## NeSi3O6 [R-3m], temperature: 1200
PET-MAD corrected by r²SCAN, by heating in classical dynamics results
temperature of the first symmetry change of the time-averaged structure in molecular dynamics with a DFT-corrected potential: 188 K